First-principles data

crystal & symmetry & method & result \\
\hline
double perovskite GdO$_{6}$RuSr$_{2}$ & - & r²SCAN & unit cell volume (Z = 2) 278.4 Å³ \\
orthorhombic F$_{2}$S$_{3}$SnSr$_{2}$ & Pnma, No. 62 & LAK & unit cell volume (32 atoms) 689.6 Å³ \\